According to PET-OMat-S (machine-learned potential), rock salt hafnium nitride in Fm-3m, cubic (uniaxial strain ε = +0.8% along [110]) has a minimum optical phonon frequency ω_min at the Γ point (imaginary modes negative) of 469.8 1/cm.